Compound, Space group, Theory, Result
EuOs4Sb12, Im-3, PBE0, unit cell volume (Z = 2) 807.2 Å³; volume per atom 23.74 Å³
cubic intermetallic MnCo4Ga3, Im-3m, DFT (PBE), volume of the conventional unit cell 189.6 Å³; number of atoms in the cell 16
tetragonal cesium uranium oxide Cs2UO4, I4/mmm, r2SCAN+U, cell volume V 290.9 Å³; number of formula units Z 2
TiRu5Si4, P4/mmm, MACE-MPA-0 (machine-learned potential), unit cell volume 129.1 Å³; number of formula units Z 1; volume per atom 12.91 Å³
tetragonal intermetallic Au3Cu, I4/mmm, PET-OMAD-S (machine-learned potential), volume of the unit cell (8 atoms) 125.4 Å³
AlBiO2, C2/m, HISS, unit cell volume (Z = 2) 107.2 Å³
rhombohedral gold scandium selenide AuScSe2, R-3m, r2SCAN meta-GGA, unit-cell volume (hexagonal axes) 313.4 Å³; number of formula units Z 3; volume per atom 26.12 Å³
monoclinic ZrGeSiO6, P2, PET-OMat-S (machine-learned potential), volume of the conventional unit cell 167.3 Å³; number of atoms in the cell 9
CdMnSi, P4/nmm, DFT (PBEsol), unit cell volume (6 atoms) 91.68 Å³; volume per atom 15.28 Å³
tetragonal HfSiC2, P-4m2, PET-OMat-S+D3(BJ) (machine-learned potential), volume of the unit cell 51.83 Å³; number of formula units Z 1
cubic vanadium silicide VSi4, Im-3m, DFT (PBEsol), unit cell volume 157.8 Å³; number of atoms in the cell 10; volume per atom 15.78 Å³
MnNiSeS3, Cm, rev-vdW-DF2, conventional cell volume 202.3 Å³; number of formula units Z 2
trigonal CaBGeH, P3m1, DFT-LDA, conventional cell volume 50.60 Å³; number of atoms in the cell 4
Cu2CdSiSe3S, Pmn21, HSE06 hybrid DFT, unit cell volume 350.1 Å³; number of formula units Z 2
rhombohedral indium gallium aluminum nitride In2Ga2AlN5, R3m, DFT (PBEsol), unit cell volume (hexagonal axes) 383.5 Å³; number of formula units Z 3
triclinic BaY4Ge3Si2O17, P-1, HSE06 hybrid DFT, cell volume V (54 atoms) 754.4 Å³